DFT results

With optB88-vdW, we obtain for Be2CdZn2Se5 [R3m, rhombohedral] a mean atomic volume of 22.0 Å^3/atom.
With r²SCAN, we obtain for Rh3B2 [Fdd2, orthorhombic] a shear modulus μ of 66.1 GPa, a modulus of elasticity of 182 GPa, a negative ratio of transverse to axial strain of 0.38, a density ρ of 9.48 g/cm3, a bulk modulus B of 243 GPa and a universal elastic anisotropy index of 3.2.
Calculations on Ho5Ni2Bi [I4/mcm] with r²SCAN yield a shear modulus μ of 23 GPa and a modulus of elasticity of 61 GPa.
Calculations on the Zn 2p3/2 core level of Mg2ZnO3 [P-3m1] with HSE06 yield an EB measured from E_VBM of 1016.43 eV.
Calculations on Y2Co5P2 [P4/mmm] (-1.5% biaxial strain in the (001) plane) with PBEsol+SOC yield a magnetization M of 0.04 μ_B/atom.
Calculations on La2Pd5Sn3 [Ibam] with r²SCAN yield a ⟨V_Bader⟩(La) of 22.9 Å^3, a ⟨V_Bader⟩(Pd) of 22.0 Å^3 and a ⟨V_Bader⟩(Sn) of 21.2 Å^3.
With r²SCAN, we obtain for GeO2 (111) [P2_1/c, monoclinic] an E_surf of 1.29 J/m².
Calculations on Ag3Sn [Imm2, orthorhombic] with PBEsol + SOC yield a maximum phonon energy of 21 meV.
With r2SCAN+U, we obtain for ZnCo4O8 [C2/m] (at 300 K) a cubic anharmonic force as a percentage of the harmonic force at classical thermal displacements of 14, a percentage contribution of four-phonon processes to the scattering of heat-carrying phonons of 14 and a coherence contribution to lattice thermal conductivity in percent of 6.
With r²SCAN, we obtain for MgPdCuIn [F-43m, cubic] a ħω_p (intraband, unscreened) of 8.19 eV, an energy of the lowest-lying plasmon of 2.22 eV, a width of the transparency window above the plasmon of 0.00 eV, a LSPR quality factor −ε′/ε″ (λ = 633 nm) of 2.9, an opaque-surface solar absorptance α_sol of 24 % and a visible transmittance T_vis at a film thickness of 10 nm of 62 %.
With r²SCAN, we obtain for Hf2NiPt9 [P4/mmm, tetragonal] a relative change in magnetic moment per unit volumetric strain, (dM/M)/(dV/V) of 1.05 and a bulk modulus B of 243 GPa.
With r2SCAN+U shifted to the HSE06 gap, we obtain for SrCaV2O6 [Pmc2_1, orthorhombic] a long-wavelength index of refraction of 2.52, an ε∞ of 6.37, a refractive index n (λ = 589 nm) of 2.78, a zero-frequency electronic birefringence Δn(0) of 0.262, a birefringence (λ = 589 nm) of 0.472 and an absorption threshold for vertical transitions at α = 1 μm⁻¹ of 1.79 eV.
Calculations on ScZr3Rh4 [Pmmm, orthorhombic] with r²SCAN yield a λ_dip (reflectance) of 480 nm and a reflectivity at the dip of 33 %.
With r²SCAN, we obtain for Zr4AuGaN2 [P-6m2, hexagonal] a CIE 1976 lightness of 78, a CIELAB a* of 1, a CIELAB b* (+ yellow, − blue) of 6 and a metric chroma C*ab of 7.
With r2SCAN+rVV10, we obtain for C6H18CoHgN4Sb2Se5 [P-1, triclinic] a nitrogen 2p occupation number per atom of 3.9, a nitrogen 2p band centre (filled states only, valence band top at zero) of -6.47 eV, a hydrogen 1s occupation number per atom of 0.6, a hydrogen 1s band centre (filled states only, valence band top at zero) of -6.74 eV, a mercury 5d occupation number per atom of 10 and a mercury 5d band centre (filled states only, valence band top at zero) of -6.51 eV.
Calculations on BaSr4O5 [C2/m, monoclinic] (calculated at 300 K) with r²SCAN yield a cubic anharmonic force as a percentage of the harmonic force at classical thermal displacements of 16, a percentage contribution of four-phonon processes to the scattering of heat-carrying phonons of 8 and a coherence contribution to lattice thermal conductivity in percent of 9.
Calculations on Cs2WO4 (10-1) [C2/m, monoclinic] with r2SCAN+rVV10 (remark: perhaps lowered by a distortion) yield an E_surf of 0.33 J/m².
Calculations on Ru4Ir5 [I4/mmm, tetragonal] with r²SCAN yield a CIE 1976 lightness of 89, a CIELAB a* of 1, a CIELAB b* (+ yellow, − blue) of 0.00 and a metric chroma C*ab of 1.
With r²SCAN, we obtain for Al replacing Si at the interface between Si(110) and SiO2, graded interface structure (0.8×10¹⁴/cm²) (remark: a nearly equal site gives another shift; includes band bending; an idealized interface; this method failed its lab check) an upward shift of the SiO2 band edges relative to silicon caused by the dopant of 0.31 eV.
With r2SCAN+rVV10, we obtain for VMo3Se8 [P-6m2, hexagonal] (calculated at 300 K) a cubic anharmonic force as a percentage of the harmonic force at classical thermal displacements of 13, a percentage contribution of four-phonon processes to the scattering of heat-carrying phonons of 2 and a coherence contribution to lattice thermal conductivity in percent of 0.00.
Calculations on NiSi2 (110) grown on cubic GeTe (100) with r2SCAN+rVV10 (remark: this method failed a lab check: work of separation) yield a W_sep of 0.946 J/m².
With r²SCAN, we obtain for Ga2GeO4 [Ama2] (remark: signs depend on the cell's orientation) a d33 coefficient for second-harmonic generation of -4.73 pm/V, a d31 coefficient for second-harmonic generation of -1.63 pm/V and a d32 coefficient for second-harmonic generation of -0.33 pm/V.
Calculations on amorphous Al68Ti20Si12 oxide with r2SCAN+rVV10 (remark: a learned potential made the glass) yield an isochoric specific heat capacity from harmonic phonons at 500 K of 0.955 J/(g K) and an isochoric specific heat capacity from harmonic phonons at 600 K of 1.01 J/(g K).
Calculations on Sb3Se4 [C2/m] with r2SCAN+rVV10 yield a plasma frequency ωp of 2.24 eV, a root mean square (RMS) electron velocity on the Fermi surface of 5.32 ×10⁵ m/s, a product of electrical resistivity ρ and carrier mean free path λ of 56.0 ×10⁻¹⁶ Ω m², a smallest principal plasma frequency of 0.91 eV, a maximum plasma energy ħω_p of 3.19 eV and a ρλ along the most favorable axis of 31.3 ×10⁻¹⁶ Ω m².